Task: estimate the DFT (r2SCAN) result for CsRuBr3 (P63/mmc).
Answer: volume of the conventional unit cell 312.8 Å³ and number of atoms in the cell 10

Task: estimate the LAK result for Ba2ScTaO6 (P4/mmm).
Answer: unit cell volume (Z = 1) 144.1 Å³

Task: estimate the DFT (PBE) result for Cs5GdO4 (I-4).
Answer: volume of the conventional unit cell 722.6 Å³, number of formula units Z 2 and volume per atom 36.13 Å³

Q: What does r2SCAN+rVV10 give for LiGa4AlTe8 (P-42m)?
A: The volume of the unit cell is 429.0 Å³ and the number of formula units Z is 1.

Q: What does PET-OMat-S (machine-learned potential) give for VFe2Pt9 (P4/mmm)?
A: The unit cell volume (12 atoms) is 179.0 Å³.

Q: What does DFT (r2SCAN) give for Th3Mn2Co2Si4 (I4mm)?
A: The unit cell volume (Z = 2) is 407.0 Å³ and the volume per atom is 18.50 Å³.

Q: What does DFT (r2SCAN) give for Mg2AgAlS4 (Fmm2)?
A: The unit cell volume is 700.1 Å³, the number of formula units Z is 4 and the volume per atom is 21.88 Å³.

Task: estimate the DFT-LDA result for zinc-blende cadmium selenide (F-43m).
Answer: unit cell volume 217.8 Å³ and number of formula units Z 4

Q: What does DFT (r2SCAN) give for CaSn3O7 (P-1)?
A: The unit cell volume is 280.9 Å³ and the number of atoms in the cell is 22.

Task: estimate the PET-OMAD-S (machine-learned potential) result for In3Ga2P2As3 (R3m).
Answer: volume of the unit cell (hexagonal axes, 30 atoms) 747.3 Å³ and volume per atom 24.91 Å³

Task: estimate the DFT (r2SCAN) result for Li2Si (R-3m).
Answer: cell volume (hexagonal axes, Z = 6) 301.9 Å³

Q: What does BLYP give for ZrSi2O6 (C222)?
A: The unit cell volume (18 atoms) is 319.6 Å³.

Q: What does DFT (r2SCAN) give for Ti4FeGe3 (I4/mcm)?
A: The conventional cell volume (Z = 4) is 485.4 Å³.

Task: estimate the optB88-vdW result for CaZn2Si (R-3m).
Answer: cell volume V (hexagonal axes) 242.2 Å³, number of atoms in the cell 12 and volume per atom 20.18 Å³

Q: What does DFT (PBEsol) give for LaCuOSe (lanthanum copper oxyselenide) (P4/nmm)?
A: The unit cell volume is 139.4 Å³ and the number of formula units Z is 2.

Task: estimate the hybrid DFT (HSE06) result for NbAsO4 (Pnna).
Answer: volume of the unit cell 322.1 Å³ and number of formula units Z 4

Task: estimate the r2SCAN+rVV10 result for Cs3RbO2 (P-4m2).
Answer: conventional cell volume 172.6 Å³, number of formula units Z 1 and volume per atom 28.76 Å³

Q: What does DFT (r2SCAN) give for Na7NbSiSe8 (P1)?
A: The cell volume (Z = 1) is 454.9 Å³ and the volume per atom is 26.76 Å³.

Task: estimate the PET-OMat-S (machine-learned potential) result for ZrTi2PdSi4 (Pmmm).
Answer: cell volume 124.0 Å³ and number of formula units Z 1

Task: estimate the rev-vdW-DF2 result for LiAsO2 (P21/m).
Answer: conventional cell volume (Z = 2) 104.8 Å³

Task: estimate the DFT (PBE) result for LaSiGeTaO8 (I-4m2).
Answer: unit-cell volume (Z = 2) 304.7 Å³

Q: What does DFT (r2SCAN) give for HfZrSn2S8 (I-4m2)?
A: The unit cell volume is 569.0 Å³ and the number of atoms in the cell is 24.

Q: What does DFT (PBE) give for SiGeS4O12 (P-1)?
A: The unit cell volume is 237.4 Å³ and the number of formula units Z is 1.

Q: What does r2SCAN+D3(BJ)-ATM give for InGa2AlSb4 (Amm2)?
A: The unit cell volume (16 atoms) is 482.5 Å³.

Task: estimate the MACE-MPA-0 (machine-learned potential) result for Li2H2SeO5 (P21).
Answer: unit cell volume 240.8 Å³ and number of formula units Z 2

Q: What does r2SCAN+U give for BaNiAs2O7 (P-1)?
A: The volume of the unit cell (22 atoms) is 308.4 Å³.

Q: What does DFT (r2SCAN) give for La6In5Sn (Immm)?
A: The unit-cell volume (24 atoms) is 742.3 Å³.

Q: What does DFT (PBEsol) give for CdZn3Se4 (P-4m2)?
A: The conventional cell volume is 190.1 Å³ and the number of formula units Z is 1.

Q: What does DFT (r2SCAN) give for Sr2NiReO6 (Fm-3m)?
A: The volume of the unit cell is 488.6 Å³, the number of atoms in the cell is 40 and the volume per atom is 12.22 Å³.

Q: What does DFT (PBEsol) give for MgS3 (Pmm2) (remark: doubtful: the k-mesh, or the interpolation on it, may be too coarse)?
A: The unit-cell volume (4 atoms) is 72.50 Å³ and the volume per atom is 18.12 Å³.

Task: estimate the r2SCAN+D4 result for BiXeF7 (P21/m).
Answer: unit cell volume (18 atoms) 366.8 Å³ and volume per atom 20.38 Å³

Q: What does r2SCAN+D3(BJ) give for TaTiVCu (Ama2)?
A: The volume of the unit cell is 233.5 Å³, the number of formula units Z is 4 and the volume per atom is 14.59 Å³.